First-principles data

We ran HSE on a lead dopant on a silicon site (Pb_Si) in non-crystalline Si42.86N57.14 (at.%) (remark: this method missed its lab check in oxides; a learned potential made the glass; only 3 of 6 sites gave a value) and found that its σ of the vertical level E − EV over sites, q = 0 → -1 is 0.83 eV, its σ of the vertical level E − EV over sites, q = -1 → 0 is 0.43 eV and its σ of the vertical level E − EV over sites, q = -2 → -1 is 0.37 eV.